The (101) surface plane of MgZnSi$_{2}$P$_{4}$ in I$\bar{4}$ (terminated by half a plane of Zn, with P beneath) was studied in r2SCAN meta-GGA, where its mean surface energy equals 1.20 J/m² and its mean tensile surface stress averaged over directions equals 0.3 N/m.